compound  symmetry  theory  mean longitudinal polar phonon [meV]
Ca4Mg3H14  P-62m  DFT (r2SCAN)  111
beta-Al2Te3  -  r²SCAN+rVV10 and r²SCAN  30
Sr2BiGaS5  Cmc21  r²SCAN+rVV10 and r²SCAN  28
TiSn7O16  Immm  DFT (r2SCAN)  73
AuAsO4  C2/c  DFT (r2SCAN)  69
ZnAlSbTe  R3m  r²SCAN+rVV10 and r²SCAN  29
BaSiN2  Cmce  DFT (r2SCAN)  52
MgZn2As2  P-3m1  DFT (r2SCAN)  30